DFT results

Within r²SCAN with the coupling to phonons, Sc5GeS4 (I4/m) is found to have a Sommerfeld coefficient γ in r2SCAN, with any correction for spin-orbit coupling of 14.21 mJ/(mol K²). Within r²SCAN with the coupling to phonons, Zr3InC2 (P63/mmc) is found to have a Sommerfeld coefficient γ in r2SCAN, with any correction for spin-orbit coupling of 4.33 mJ/(mol K²). Within r²SCAN with the coupling to phonons, LiCu5AgBe3 (P4mm) (spin-orbit: if heavy) is found to have a Sommerfeld coefficient γ in r2SCAN, with any correction for spin-orbit coupling of 8.11 mJ/(mol K²). Within r²SCAN with the coupling to phonons, TiNbRu2 (Fm-3m) (spin-orbit: if heavy) is found to have a Sommerfeld coefficient γ in r2SCAN, with any correction for spin-orbit coupling of 19.07 mJ/(mol K²).